Simulation summary

monoclinic N1 O7 Ti1 V1 [P21/m, no. 11]
functional: r²SCAN+rVV10
conventional cell volume (20 atoms): 256.0 Å³
volume per atom: 12.80 Å³

Li2ThGeSe3S [Pm]
functional: DFT-HSE06
conventional cell volume (8 atoms): 183.4 Å³
volume per atom: 22.93 Å³

tetragonal Gd2 O5 Pt1 Sr1 [P4/mbm, no. 127]
functional: DFT-r2SCAN
conventional cell volume: 251.6 Å³
number of atoms in the cell: 18

cubic Co6 Ni1 Rh1 [Fm-3m, no. 225]
functional: DFT-r2SCAN
conventional cell volume (32 atoms): 362.9 Å³
volume per atom: 11.34 Å³

tetragonal Ag1 Pd2 Zn1 [P4/mmm, no. 123]
functional: DFT-r2SCAN
conventional cell volume (Z = 1): 59.93 Å³
volume per atom: 14.98 Å³

CO2 [P42/mnm]
functional: PBEsol+D3
conventional cell volume: 85.41 Å³
number of atoms in the cell: 6
volume per atom: 14.24 Å³

Cd3S2Se [P3m1]
functional: DFT (LDA)
conventional cell volume: 296.4 Å³
number of atoms in the cell: 12

hexagonal Cd1 Cs1 Sb1 [P63/mmc, no. 194]
functional: DFT-r2SCAN
conventional cell volume (6 atoms): 245.2 Å³

tetragonal Fe1 Mg1 Sc2 [P4/mmm, no. 123]
functional: DFT-r2SCAN
conventional cell volume (4 atoms): 77.11 Å³

TiAlN2 [I41/amd]
functional: DFT-r2SCAN
conventional cell volume: 143.5 Å³
number of atoms in the cell: 16

FeSn8 [P-62m]
functional: vdW-DF2
conventional cell volume: 276.7 Å³
number of atoms in the cell: 9

tetragonal C2 Mn1 Tm2 [P4/mbm, no. 127]
functional: DFT-PBE
conventional cell volume: 138.3 Å³
number of atoms in the cell: 10